Calculated properties

DFT-r2SCAN predicts that CCoGaMn$_2$ (P4/mmm) has a mean Mn Bader volume of 10.7 Å³, a mean Co Bader volume of 11.6 Å³, a mean Ga Bader volume of 16.5 Å³ and a mean C Bader volume of 9.3 Å³.
DFT-r2SCAN predicts that CrVW$_2$ (P4/mmm) has a mean V Bader volume of 9.9 Å³, a mean W Bader volume of 17.6 Å³ and a mean Cr Bader volume of 10.9 Å³.
DFT-r2SCAN gives Cu$_2$SeY$_2$ (R-3m) a mean Y Bader volume of 16.3 Å³, a mean Cu Bader volume of 20.0 Å³ and a mean Se Bader volume of 33.0 Å³.
DFT-r2SCAN gives AlMo4Te4Se4 (F-43m) a mean Al Bader volume of 7.7 Å³, a mean Mo Bader volume of 15.1 Å³, a mean Te Bader volume of 33.8 Å³ and a mean Se Bader volume of 27.0 Å³.
DFT-r2SCAN gives LaCu4Ga (Cmmm) a mean La Bader volume of 21.1 Å³, a mean Cu Bader volume of 14.7 Å³ and a mean Ga Bader volume of 16.9 Å³.
DFT-r2SCAN predicts that Au$_3$PSr$_2$ (Fmmm) has a mean Sr Bader volume of 18.5 Å³, a mean Au Bader volume of 28.2 Å³ and a mean P Bader volume of 24.7 Å³.
DFT-r2SCAN gives Ga$_2$NiRh$_4$Y (P4/mmm) a mean Y Bader volume of 12.4 Å³, a mean Ni Bader volume of 10.8 Å³, a mean Rh Bader volume of 17.2 Å³ and a mean Ga Bader volume of 12.6 Å³.
DFT-r2SCAN gives fluorite-type In$_2$Pt a mean Pt Bader volume of 25.8 Å³ and a mean In Bader volume of 19.9 Å³.